Computed values

SrPb (Cmcm) by DFT (r2SCAN) → average interband dielectric loss factor ε″ over the 800–2500 nm band 6.1
KLiBeF4 (P63) by DFT (r2SCAN) → in-plane (ab) hole effective mass 29 m0, hole eff. mass (c direction) 4.3 m0
t-zirconium oxide, rhodium-for-zirconium substitution by r2SCAN with HSE06 band edges (remark: further charges may be stable) → number of unpaired spins in charge state +1 2, number of unpaired spins in charge state 0 1, number of unpaired spins in charge state -1 0.00, number of unpaired spins in charge state -3 0.00
Co₃Ru₄Al (Im3̄m) by DFT (r2SCAN) → rigidity modulus 95 GPa, Young's modulus E 243 GPa
titanite (calcium titanosilicate) (C2/c), titanium on the calcium site by r2SCAN with HSE06 band edges (remark: further charges may be stable) → number of unpaired spins in charge state +2 0.00, number of unpaired spins in charge state +1 1, number of unpaired spins in charge state 0 2
Bi2ZnTiO6 (R3) by r2SCAN+D4 → computed min. direct gap 3.21 eV
InTeS (Cmcm) by r2SCAN+rVV10 → resistivity × MFP, worst axis 451 ×10⁻¹⁶ Ω m²
HfGaAl (Cmmm) by DFT (r2SCAN) → rigidity modulus 76.0 GPa, Young's modulus E 187 GPa, Poisson's coefficient ν 0.23, mass per unit volume 8.85 g cm⁻³, bulk modulus B 115 GPa, Ranganathan–Ostoja-Starzewski anisotropy index 0.11
Ba₂GaTaO₆ (Fm3̄m), conduction electrons by HSE06 + spin-orbit coupling → maximum S²σ/τ at 300 K 16 ×10¹⁰ W/(m K² s), maximum S²σ/τ at 600 K 41 ×10¹⁰ W/(m K² s), maximum S²σ/τ at 900 K 55 ×10¹⁰ W/(m K² s)
silver hexafluoroaluminate (Ag₃AlF₆) (P2₁/c) by DFT (r2SCAN) → band-gap shift per unit pressure -21.9 meV/GPa, computed V(dE_g/dV) 1.35 eV, computed hydrostatic deformation potential of the lowest direct gap (dE/d ln V) 0.45 eV, bulk modulus B 61.5 GPa
Sr₃ScV₂O₉ (P3̄m1) by r2SCAN+U → Drude plasma energy ħΩ_p 1.53 eV, RMS Fermi velocity 2.52 ×10⁵ m/s, ρλ 56.2 ×10⁻¹⁶ Ω m², ωp,min 1.36 eV, maximum plasma frequency 1.61 eV, product of bulk resistivity and mean free path (ρ0λ) along the optimal axis 51.6 ×10⁻¹⁶ Ω m²
Ba8In2Ga (C2/m) by DFT (r2SCAN) → resistivity × MFP, worst axis 90.4 ×10⁻¹⁶ Ω m², transport spin polarization 84 %